Calculations on Co2Pt2Ni3 (R-3m, No. 166) (uniaxially strained by -1.2% along [1-100]) with PBEsol+DMFT yield a coefficient of the T-linear term in the electronic heat capacity of 137.48 mJ/(mol K²).
Calculations on Mo2O3 (R-3c) with PBEsol+DMFT yield a coefficient of the T-linear term in the electronic heat capacity of 1.220 mJ/(mol K²).
Calculations on ordered Hf0.5Ti0.5V2Mn3 (I4/mmm, No. 139) with PBEsol+DMFT yield a coefficient of the T-linear term in the electronic heat capacity of 22.110 mJ/(mol K²).
Calculations on the (11-20) IrCo2Ni surface (P-6m2, No. 187) (3.9 Å slab) with PBEsol+DMFT yield a coefficient of the T-linear term in the electronic heat capacity of 153.24 mJ/(mol K²).
With PBEsol+DMFT, we obtain for LaCoSn6 (P4/mmm, No. 123) (pressurized to 0.5 GPa) a coefficient of the T-linear term in the electronic heat capacity of 18.832 mJ/(mol K²).
Calculations on VNi (P4/mmm, No. 123) with PBEsol+DMFT yield a coefficient of the T-linear term in the electronic heat capacity of 6.222 mJ/(mol K²).
Calculations on Ta4Ni (I4/m, No. 87) with PBEsol+DMFT yield a coefficient of the T-linear term in the electronic heat capacity of 14.640 mJ/(mol K²).
With PBEsol+DMFT, we obtain for ordered Hf0.75Ti0.25Se1.75Te0.25 (P3m1, No. 156) a coefficient of the T-linear term in the electronic heat capacity of 0.900 mJ/(mol K²).
With PBEsol+DMFT, we obtain for CaPdPtGa2 (I-4m2, No. 119) a coefficient of the T-linear term in the electronic heat capacity of 5.535 mJ/(mol K²).
With PBEsol+DMFT, we obtain for CaPdS2O (Cmcm, No. 63) (at the lattice parameters of SrPdS2O) a coefficient of the T-linear term in the electronic heat capacity of 7.675 mJ/(mol K²).
With PBEsol+DMFT, we obtain for Au4NiGa (Cmmm, No. 65) a coefficient of the T-linear term in the electronic heat capacity of 7.494 mJ/(mol K²).
Calculations on RhGeO4 (Cmmm) (+1% uniaxial strain along [010]) with PBEsol+DMFT yield a coefficient of the T-linear term in the electronic heat capacity of 14.112 mJ/(mol K²).